Simulation summary

With r2SCAN, we obtain for YAgTe2O8 [I-4] an energy above hull of 75 meV/atom, a cohesive energy of 4.33 eV/atom, a density of 6.09 g/cm³ and a formation energy with spin-orbit coupling of -1.468 eV/atom.